Calculated properties

Within r²SCAN, Li5Sn2 [R-3m] is found to have a field gradient Vzz (Sn) of 11.5 ×10²¹ V/m² and a field gradient's asymmetry (Sn) of 0.00.